Simulation summary

r²SCAN predicts that Mg2RhIn (I-4m2) has an average partial charge on magnesium by Bader partitioning of 1.54 e, an average partial charge on rhodium by Bader partitioning of -2.13 e and an average partial charge on indium by Bader partitioning of -0.94 e.
r²SCAN gives TaNb2CdP2S2 (P-6m2) a formation energy of -1.01 eV per atom.
r²SCAN gives the (010) surface of CrB4 (Pnnm) (ending in B over B and Cr) an outward shift δz of outer B atoms with respect to mid-slab of 0.01 Å.
r²SCAN gives AgMg(CO3)2 (P-1) (at 600 K) a median heat-carrier speed in the most thermally conductive direction of 2.4 km/s and a median relaxation time τ of the heat carriers in the direction of maximum thermal conductivity of 2.6 ps.
r2SCAN0 gives SrCaGeS4 (Fdd2) (remark: doubtful: it includes the strain energy of another functional's geometry) an E_mix (ref. Ca2GeS4 and Sr2GeS4, both Fddd) of -0.831 meV per atom.
r2SCAN+rVV10 shifted to the HSE06 gap gives CaRuF6 (C2/m) a static refractive index n(0) of 1.63, an ε_∞ of 2.67, a real refractive index (589 nm) of 1.66, a double refraction at long wavelengths of 0.079, a birefringence at 589 nm of 0.081 and a direct absorption onset at α = 1 μm⁻¹ of 2.71 eV.
r²SCAN predicts that CrMn2As4 (C2/m) has a ρλ figure of merit along the worst transport axis of 27.4 ×10⁻¹⁶ Ω m² and a current spin polarisation P of 43 %.
r2SCAN+rVV10 shifted to the HSE06 gap predicts that ordered Sr0.5Ca0.5Br2 (P2/m) has a static refractive index n(0) of 1.75, an ε_∞ of 3.07, a real refractive index (589 nm) of 1.78, a double refraction at long wavelengths of 0.031, a birefringence at 589 nm of 0.033 and an Abbe number of 35.
r²SCAN predicts that LaSc4Zn5 (P4/mmm) has a bulk modulus B_0 of 73 GPa.
r2SCAN+rVV10 predicts that C14H14Cl2CuN2 (P-1) has a principal EFG component V_zz at the Cu site of -9.28 ×10²¹ V/m², an EFG asymmetry (Cu) of 0.03, an absolute value of eQV_zz/h at the copper nucleus of 49.4 MHz and a highest-frequency Cu NQR line of 24.7 MHz.
r²SCAN predicts that Mn3Fe (Immm) has a rigidity modulus of 76.6 GPa, a Young's modulus (Y) of 179 GPa, a Poisson's ratio of 0.17, a mass density of 7.28 g cm⁻³, a bulk modulus −V(∂P/∂V) of 90.1 GPa and a universal elastic anisotropy (A_U) of 1.6.
r2SCAN+rVV10 shifted to the HSE06 gap predicts that Na3CuSnSe4 (P2_1/c) has a computed offset of the absorption onset above the band gap of 0.06 eV, a direct absorption onset at α = 10 μm⁻¹ of 2.40 eV, an α_direct at λ = 589 nm of 3.9 per μm and an ideal PCE at 0.5 μm absorber thickness (direct transitions only) of 25.1 %.